First-principles data

| Crystal | Space group | Theory | Computed band gap [eV] |
|---|---|---|---|
| Al4NPAs2 | No. 111 | PBEsol+SOC | 0.00 |